monoclinic C₅Ge₃Pb₃Si₄Sn [Pm, monoclinic] by r²SCAN => unit cell volume 288.2 Å³, number of atoms in the cell 16
hexagonal Mn₃Sn [P6₃/mmc, hexagonal] by SevenNet-l3i5 (machine-learned potential) => unit cell volume (8 atoms) 114.1 Å³
monoclinic Bi₃Cu₈In₆SbSn₆ [Pm, monoclinic] by PBEsol => unit cell volume 528.7 Å³, number of atoms in the cell 24
rhombohedral BiKLiNbO₆ [R3, rhombohedral] by MACE-MPA-0 (machine-learned potential) => unit cell volume (hexagonal axes, 30 atoms) 415.4 Å³